Simulation summary

Task: estimate the DFT-r2SCAN result for ZrMg3O5 (space group Pc).
Answer: magnetic moment per formula unit 0.00 μB

Task: estimate the r2SCAN+D4 result for C2NS2Cl3 (space group P21/m).
Answer: magnetic moment per formula unit 0.00 μB

Task: estimate the r2SCAN+rVV10 result for TaScGe (space group I4/mmm) (remark: the magnetic order is undecided).
Answer: magnetic moment per formula unit 0.00 μB

Task: estimate the r2SCAN+rVV10 result for PdCa2F6 (space group Cmce).
Answer: magnetic moment per formula unit 0.00 μB

Task: estimate the PW91 result for ilmenite TiFeO3 (space group R-3).
Answer: magnetic moment per formula unit 4.0 μB

Task: estimate the DFT-r2SCAN result for AlAgCrWVTa (space group P4mm).
Answer: magnetic moment per formula unit 0.2 μB

Q: What does DFT-r2SCAN give for HfSc8N6 (space group R-3)?
A: The magnetic moment per formula unit is 0.00 μB.

Task: estimate the DFT-r2SCAN result for WCrCoCaSe6 (space group P-31c) (remark: the magnetic order is undecided).
Answer: magnetic moment per formula unit 1.0 μB

Q: What does DFT-r2SCAN give for Co5Ti6 (space group Cmmm)?
A: The magnetic moment per formula unit is 2.43 μB.

Q: What does optB88-vdW give for NbVO4 (space group Cmm2) (remark: other calculations of this phase find no net moment)?
A: The magnetic moment per formula unit is 1.81 μB.

Q: What does DFT-r2SCAN give for lanthanum sulfobromide (LaSBr) (space group P-62m)?
A: The magnetic moment per formula unit is 0.00 μB.

Task: estimate the PBE+D3 result for rock-salt uranium(III) nitride.
Answer: magnetic moment per formula unit 1.2 μB

Task: estimate the r2SCAN+U+rVV10 result for V2OBr2 (space group I4/mmm).
Answer: magnetic moment per formula unit 0.00 μB

Task: estimate the r2SCAN+rVV10 result for VHfSe4 (space group C2/m).
Answer: magnetic moment per formula unit 1.16 μB

Q: What does DFT-r2SCAN give for Mn4Mg4SiGe3 (space group I4mm) (remark: another spin order may be lower)?
A: The magnetic moment per formula unit is 13.80 μB.

Task: estimate the DFT-r2SCAN result for SnHfO4 (space group Cmmm).
Answer: magnetic moment per formula unit 0.00 μB

Task: estimate the rVV10 result for NiIrNa2 (space group R3m) (remark: another spin order may be lower).
Answer: magnetic moment per formula unit 1.14 μB

Q: What does r2SCAN+D4 give for AlGa2Te3 (space group C2/m)?
A: The magnetic moment per formula unit is 0.00 μB.

Task: estimate the DFT-r2SCAN result for GaZnON (space group Pmc21).
Answer: magnetic moment per formula unit 0.00 μB

Task: estimate the DFT (LDA) result for ReWS4 (space group P-6m2).
Answer: magnetic moment per formula unit 0.03 μB

Task: estimate the r2SCAN+U result for UPO5H (space group Cmce).
Answer: magnetic moment per formula unit 0.00 μB

Q: What does DFT-r2SCAN give for AgRb2F6 (space group I4/mmm)?
A: The magnetic moment per formula unit is 0.00 μB.

Task: estimate the r2SCAN+U result for Li2Ni3P4O14 (space group P21/c).
Answer: magnetic moment per formula unit 0.00 μB

Q: What does DFT-r2SCAN give for Al3InSbAs3 (space group R3m)?
A: The magnetic moment per formula unit is 0.00 μB.

Q: What does r2SCAN+rVV10 give for Hf4N3 (space group R3m)?
A: The magnetic moment per formula unit is 0.68 μB.

Q: What does DFT-r2SCAN give for Al3Pd2Li (space group P-3m1)?
A: The magnetic moment per formula unit is 0.00 μB.

Q: What does vdW-DF-cx give for L12 FeNi3 (space group Pm-3m)?
A: The magnetic moment per formula unit is 4.74 μB.

Q: What does DFT-r2SCAN give for GaZnCuTi (space group Pmmm)?
A: The magnetic moment per formula unit is 0.00 μB.

Task: estimate the DFT-r2SCAN result for Pt4Ru4Sb (space group Pmma).
Answer: magnetic moment per formula unit 0.00 μB

Task: estimate the DFT-r2SCAN result for tricopper germanide (Cu3Ge) (space group Pm-3m).
Answer: magnetic moment per formula unit 0.00 μB

Task: estimate the r2SCAN+rVV10 result for Sn2HgSe3 (space group C2/c).
Answer: magnetic moment per formula unit 0.00 μB

Task: estimate the DFT-PBEsol result for CoAs2O6 (space group P-31m) (remark: other calculations of this phase find no net moment).
Answer: magnetic moment per formula unit 3.00 μB